Calculated properties

According to r2SCAN+rVV10, C6H4N10S2Zn in C2/c, #15 has a phonon contribution to the entropy (T = 50 K) of 46 J/(mol K), a phonon contribution to the entropy (T = 100 K) of 122 J/(mol K), a phonon contribution to the entropy (T = 200 K) of 248 J/(mol K), a phonon contribution to the entropy (T = 298 K) of 350 J/(mol K), a phonon contribution to the entropy (T = 600 K) of 593 J/(mol K) and a phonon contribution to the entropy (T = 1000 K) of 823 J/(mol K). According to PBEsol+DMFT, the lanthanum palladium gallium germanide LaPd2GaGe in P4/nmm, #129 has a Sommerfeld constant of 8.600 mJ/(mol K²). Experiment gives KBH4 (Fm-3m) a heat capacity of 96.2 J/(mol K) (298 K). According to DFT (r2SCAN), KBH4 in P42/nmc has a C_v(50 K) of 16.2 J/(mol K), a C_v(100 K) of 37.8 J/(mol K), a C_v(200 K) of 60.0 J/(mol K), a C_v(298 K) of 71.4 J/(mol K), a C_v(600 K) of 98.4 J/(mol K) and a C_v(1000 K) of 120.6 J/(mol K). According to PBEsol+DMFT, SrNiCuAl in R3m has a Sommerfeld constant of 5.812 mJ/(mol K²). According to PBEsol+DMFT, the zirconium nickel silicide ZrNiSi in I4/mmm, #139 has a Sommerfeld constant of 6.303 mJ/(mol K²). According to r2SCAN+rVV10, Sc3Sb2Te in P63/mmc has a convex hull distance ΔE_hull of 0.0 meV per atom, a cohesive energy E_c of 4.70 eV/atom, a density of states at the Fermi level of 0.37 per eV per atom, a band-structure Sommerfeld coefficient γ_band of 5.22 mJ/(mol K²), a density of 5.55 g/cm^3 and a heat of formation with spin-orbit effects included of -1.238 eV/atom. According to DFT (r2SCAN), palladium diphosphide (PdP2) in Pa-3, #205 has a phonon contribution to the entropy (T = 50 K) of 2.4 J/(mol K), a phonon contribution to the entropy (T = 100 K) of 12.9 J/(mol K), a phonon contribution to the entropy (T = 200 K) of 40.2 J/(mol K), a phonon contribution to the entropy (T = 298 K) of 63.3 J/(mol K), a phonon contribution to the entropy (T = 600 K) of 111.0 J/(mol K) and a phonon contribution to the entropy (T = 1000 K) of 148.2 J/(mol K). At the r2SCAN, harmonic, at constant volume level, Ba6PtTi5O18 in P3m1 shows a r2SCAN harmonic phonon heat capacity at 298 K of 600 J/(mol K). At the DFT (r2SCAN) level, Mg2Te2O7 in Cm shows a C_v(50 K) of 34 J/(mol K), a C_v(100 K) of 85 J/(mol K), a C_v(200 K) of 160 J/(mol K), a C_v(298 K) of 202 J/(mol K), a C_v(600 K) of 251 J/(mol K) and a C_v(1000 K) of 265 J/(mol K). At the r2SCAN+rVV10 level, amorphous Hf89Ta11 oxide (remark: a learned potential made the glass) shows a S_vib(300 K) of 2.44 k_B per atom and a phonon zero-point energy of 68.1 meV per atom. At the DFT (r2SCAN) level, Ir2WGa intermetallic in P4/mmm, #123 shows a convex hull distance ΔE_hull of 10 meV per atom, a cohesive energy E_c of 6.66 eV/atom, a density of states at the Fermi level of 0.33 per eV per atom, a band-structure Sommerfeld coefficient γ_band of 3.08 mJ/(mol K²), a density of 18.46 g/cm^3 and a heat of formation with spin-orbit effects included of -0.372 eV/atom. At the PET-OMAD-S (machine-learned potential) level, ordered CoSn0.25Si1.75 in P-43m, #215 shows a coefficient of linear expansion at 300 K averaged over the three principal axes of 9.367 ppm/°C, an average Grüneisen parameter at 300 K of 1.665, a constant-pressure heat capacity (Cp) at 300 K of 66.09 J/(mol K) and a S(298.15 K) of 68.46 J/(mol K).